Simulation summary

intermetallic Cs3Hg4 in Immm, #71, (112)-oriented surface by r2SCAN+rVV10 (remark: perhaps lowered by a distortion) => surface energy γ 0.19 J m⁻²
ZnRh2Se4 in Fd-3m, (111) surface by r2SCAN+rVV10 => surface energy γ 1.01 J m⁻²